Calculated properties

Crystal; Space group; Functional; Result
HfCoGa2; Cmcm; PET-OMat-S (machine-learned potential); "volume of the conventional unit cell (16 atoms) 245.4 Å³; volume per atom 15.34 Å³"
LaAsO4; I41/amd; MACE-MPA-0 (machine-learned potential); "volume of the conventional unit cell 370.0 Å³; number of atoms in the cell 24; volume per atom 15.41 Å³"
NiCu2Zn3; P4/mmm; DFT-PBEsol; "volume of the conventional unit cell (6 atoms) 72.54 Å³; volume per atom 12.09 Å³"
VNi2Al; P4/mmm; SG4; "volume of the conventional unit cell 46.67 Å³; number of atoms in the cell 4; volume per atom 11.67 Å³"